First-principles data

crystal; space group; system; functional; remark; formation energy with Fermi level in mid gap [eV]
c-Zr3N4; I-43d; Sc on Zr's site, in equilibrium with the phases into which the crystal would decompose; r2SCAN with HSE06 band edges; -; 0.83
ZnO; P6₃mc; Cu_Zn, 2b site at fractional coordinates 1/3, 2/3, 0.83, optimal growth conditions for forming this defect; r2SCAN with HSE06 band edges; -; 0.82
KF·2H₂O; Pmc2₁; V_K, optimal growth conditions for forming the defect; r2SCAN+rVV10 with HSE06 band edges; further charges may be stable; 1.30
zinc-blende InP; F4̄3m; W_In, optimal growth conditions for forming the defect; r2SCAN+rVV10 with HSE06 band edges; -; 2.57
SnPbTe₂; R3m; F_Te, 3a site (0, 0, 0.77), most favorable growth conditions for the defect; r2SCAN+rVV10 with HSE06 band edges; -; 1.04
YPSe3S; P-1; interstitial H, in the growth that favours it most; r2SCAN+rVV10 with HSE06 band edges; further charges may be stable; 1.17
KNbS2; P63/mmc; Cl on S's site, in the growth that favours it most; r2SCAN with HSE06 band edges; -; 2.75
CaAl2Si2-type Cd₂BaAs₂; -; Cd_Ba, optimal growth conditions for forming the defect; r2SCAN+rVV10 with HSE06 band edges; -; 0.51